* Ca2TiRuO6 (space group P21/c): r²SCAN ΔHf -2.76 eV per atom
* SbSeOF7 (space group P1): r²SCAN+D4 ΔHf -2.07 eV per atom
* Ba2SrWO6 (space group P21/c): GGA-PBEsol ΔHf -2.83 eV per atom
* Cs2Ag3BH4 (space group R3m): r²SCAN+rVV10 ΔHf -0.18 eV per atom